First-principles data

| Compound | Space group | Functional | Result |
|---|---|---|---|
| Cs2GeCl5Br | I4mm | MACE-MPA-0 (machine-learned potential) | unit-cell volume 622.9 Å³; number of atoms in the cell 18 |
| trigonal P2Sr3 | P-3m1 | DFT-PBEsol | unit-cell volume (5 atoms) 147.9 Å³ |
| tetragonal Al5LuMn2 | I4/mmm | PET-OMat-S (machine-learned potential) | unit-cell volume 253.8 Å³; number of formula units Z 2 |
| hexagonal InS2Ta | P-6m2 | CHGNet 0.3.0 (machine-learned potential) | unit-cell volume (4 atoms) 86.43 Å³ |
| tetragonal CaF3Rb | I4/mcm | r2SCAN0 | unit-cell volume (20 atoms) 346.6 Å³ |
| SnSi2 | I-4m2 | PET-OMAD-S (machine-learned potential) | unit-cell volume 292.5 Å³; number of atoms in the cell 12 |
| tetragonal CdMg3S4 | I4/mmm | r2SCAN+rVV10 | unit-cell volume 290.6 Å³; number of formula units Z 2 |
| monoclinic Se5Y2Zn2 | Cm | r2SCAN+rVV10 | unit-cell volume (108 atoms) 2782 Å³ |
| bowieite (Rh2S3) | - | HSEsol | unit-cell volume (Z = 4) 302.0 Å³ |
| monoclinic CoLa2NiRh2 | C2/m | DFT-PBEsol | unit-cell volume (12 atoms) 201.5 Å³ |
| orthorhombic NNd3S3 | Pnma | r2SCAN+rVV10 | unit-cell volume 639.8 Å³; number of formula units Z 4 |
| CsTlBr3 | Fm-3m | DFT-r2SCAN | unit-cell volume (40 atoms) 1598 Å³ |
| CoNb4S8 | P63/mmc | r2SCAN+rVV10 | unit-cell volume (26 atoms) 455.8 Å³ |
| tetragonal Pb | I4_1/amd | DFT-PBEsol | unit-cell volume (4 atoms) 124.8 Å³; volume per atom 31.20 Å³ |
| orthorhombic Rh2Sb3Y3 | Cmcm | DFT-r2SCAN | unit-cell volume 731.2 Å³; number of atoms in the cell 32 |
| monoclinic SSeSn | P2/m | PET-MAD-S 1.6+D3(BJ) (machine-learned potential) | unit-cell volume (6 atoms) 146.9 Å³ |
| tetragonal AsLaZr | P4/nmm | MS-PBEl | unit-cell volume 148.5 Å³; number of atoms in the cell 6 |
| orthorhombic LaO3Rh | Pnma | DFT-r2SCAN | unit-cell volume 250.6 Å³; number of atoms in the cell 20 |
| tetragonal AlBe2LiTe4 | I-42m | DFT-r2SCAN | unit-cell volume 414.4 Å³; number of atoms in the cell 16 |
| monoclinic Cd2K2SSeTe | Cm | CHGNet 0.3.0 (machine-learned potential) | unit-cell volume (Z = 2) 469.1 Å³ |
| trigonal PS2 | P-3m1 | rev-vdW-DF2 | unit-cell volume 53.95 Å³; number of atoms in the cell 3 |
| perovskite LaNiO3 | R-3c | SevenNet-0 (machine-learned potential) | unit-cell volume (hexagonal axes, Z = 6) 352.0 Å³ |
| Ti4FeAu3 | P4/mmm | EAM (force field) | unit-cell volume (8 atoms) 135.7 Å³ |
| tetragonal Cu2FeNi9 | P4/mmm | PET-OMat-S (machine-learned potential) | unit-cell volume (Z = 1) 131.7 Å³; volume per atom 10.97 Å³ |